Cu2MoO6 (Pbcn) by r2SCAN+rVV10 -> net magnetisation per formula unit 0.00 Bohr magnetons
Cr2CuSe4 (Fd-3m) by GGA-PBEsol -> net magnetisation per formula unit 5.15 Bohr magnetons
Bi3Mn6Se2S (C2/m) by r²SCAN (remark: not the ground state) -> net magnetisation per formula unit 26.91 Bohr magnetons
InNiO3 (Cmcm) by r2SCAN+U -> net magnetisation per formula unit 0.00 Bohr magnetons